First-principles data

At the r2SCAN+rVV10 with HSE06 band edges level, a Fm-3m NaBr(100)/Pnma AlO2H(100) heterostructure shows a valence offset (film less substrate) of 1.15 eV and a conduction offset (film less substrate) of -1.36 eV.
At the r2SCAN+rVV10 with HSE06 band edges level, F-43m CdS(110) on P21/c Pb2O3(10-1) shows a valence offset (film less substrate) of -0.139 eV and a conduction offset (film less substrate) of -0.0162 eV.
According to r2SCAN+rVV10 with HSE06 band edges, a F-43m BeSe(110)/P-3m1 Rb2PtC2(10-10) heterostructure has a valence offset (film less substrate) of -3.22 eV and a conduction offset (film less substrate) of -1.37 eV.
At the r2SCAN+rVV10 with HSE06 band edges level, R-3m Ba3P2O8(0001) on P63/mmc InGaO3(0001) shows a valence offset (film less substrate) of 2.82 eV and a conduction offset (film less substrate) of 6.58 eV.
At the r2SCAN+rVV10 with HSE06 band edges level, F-43m ZnS(110) on Fd-3m Lu2Sn2O7(110) shows a valence offset (film less substrate) of 1.57 eV and a conduction offset (film less substrate) of 0.52 eV.
At the r2SCAN+rVV10 with HSE06 band edges level, a P-3m1 La2O2S(0001)/Fm-3m BaTe(100) heterostructure shows a valence offset (film less substrate) of -1.52 eV and a conduction offset (film less substrate) of 0.518 eV.
According to r2SCAN+rVV10 with HSE06 band edges, an I-42d CuGaS2(101)/Fm-3m SrF2(110) heterostructure has a valence offset (film less substrate) of 4.30 eV and a conduction offset (film less substrate) of -2.59 eV.
According to r2SCAN+rVV10 with HSE06 band edges, a Pnma Ca2Si(100)/P212121 KAs(001) heterostructure has a valence offset (film less substrate) of 1.17 eV and a conduction offset (film less substrate) of 0.50 eV.
At the r2SCAN+rVV10 with HSE06 band edges level, a R-3m RbDyO2(0001)/R-3c InF3(01-12) heterostructure (remark: 4f levels left out) shows a valence offset (film less substrate) of 5.80 eV and a conduction offset (film less substrate) of 4.40 eV.
At the r2SCAN+rVV10 with HSE06 band edges level, a F-43m BAs(110)/Fm-3m HoN(100) heterostructure, coincidence cell 2 (remark: 4f levels left out) shows a valence offset (film less substrate) of -0.557 eV and a conduction offset (film less substrate) of 0.367 eV.
According to r2SCAN+rVV10 with HSE06 band edges, a P4/nmm BiOI(001)/Fd-3m MgIn2S4(100) heterostructure has a valence offset (film less substrate) of 0.51 eV.
According to r2SCAN+rVV10 with HSE06 band edges, a Cmc21 Zn2PN3(100)/Cmcm Ta3N5(110) heterostructure has a valence offset (film less substrate) of -0.0278 eV and a conduction offset (film less substrate) of 1.95 eV.
At the r2SCAN+rVV10 with HSE06 band edges level, a F-43m InP(110)/Cmcm SnSe(010) heterostructure, coincidence cell 2 shows a valence offset (film less substrate) of -0.689 eV and a conduction offset (film less substrate) of 0.204 eV.
At the r2SCAN+rVV10 with HSE06 band edges level, F-43m SiC(110) on R-3m CuGaO2(01-12) shows a valence offset (film less substrate) of -0.52 eV and a conduction offset (film less substrate) of -0.73 eV.
According to r2SCAN+rVV10 with HSE06 band edges, a P63/mmc MoSe2(0001)/P63/mmc GaS(0001) heterostructure has a valence offset (film less substrate) of 0.910 eV and a conduction offset (film less substrate) of 0.0337 eV.
At the r2SCAN+rVV10 with HSE06 band edges level, a P63mc ZnS(10-10)/F-43m AlAs(110) heterostructure shows a valence offset (film less substrate) of -0.651 eV and a conduction offset (film less substrate) of 0.810 eV.
At the r2SCAN+rVV10 with HSE06 band edges level, a Pnma SrH2(001)/C2/c Nb2O5(001) heterostructure shows a valence offset (film less substrate) of 2.13 eV and a conduction offset (film less substrate) of 2.23 eV.
At the r2SCAN+rVV10 with HSE06 band edges level, a Fm-3m SrS(100)/P4/nmm BiOF(001) heterostructure shows a valence offset (film less substrate) of 2.48 eV and a conduction offset (film less substrate) of 1.70 eV.
According to r2SCAN+rVV10 with HSE06 band edges, a Fddd RuAl2(001)/P63/mmc WS2(0001) heterostructure has a valence offset (film less substrate) of 1.08 eV and a conduction offset (film less substrate) of 0.169 eV.
At the r2SCAN+rVV10 with HSE06 band edges level, a C2/m BiSe2(100)/P21/c As2Se3(010) heterostructure shows a valence offset (film less substrate) of 0.288 eV and a conduction offset (film less substrate) of -0.732 eV.
According to r2SCAN+rVV10 with HSE06 band edges, a P63mc InN(11-20)/P4/nmm SrHBr(001) heterostructure has a valence offset (film less substrate) of 0.63 eV and a conduction offset (film less substrate) of -3.46 eV.
According to r2SCAN+rVV10 with HSE06 band edges, a Cmcm Gd3NbO7(100)/F-43m GaSb(110) heterostructure (remark: 4f levels left out) has a valence offset (film less substrate) of -2.93 eV and a conduction offset (film less substrate) of 0.71 eV.
According to r2SCAN+rVV10 with HSE06 band edges, a R-3m RbNdS2(10-14)/I-42m Cu2ZnSiTe4(110) heterostructure (remark: 4f levels left out) has a valence offset (film less substrate) of -1.20 eV and a conduction offset (film less substrate) of 1.00 eV.
According to r2SCAN+rVV10 with HSE06 band edges, a Pbca PdS2(001)/F-43m GaP(100) heterostructure has a valence offset (film less substrate) of 0.06 eV and a conduction offset (film less substrate) of -1.24 eV.